First-principles data

Calculations on cubic AgAsF6 (Fm-3m) with r2SCAN yield a magnetic moment per formula unit of 0.00 μB.

With r²SCAN+U, we obtain for monoclinic Mn2TeO6 (P2_1/c) a net magnetic moment of 8.00 μB/formula unit.